First-principles data

formula & symmetry & method & average volume per atom [Å3/atom] \\
\hline
MgZn2F6 & P-31m & CHGNet 0.3.0 (machine-learned potential) & 11.8 \\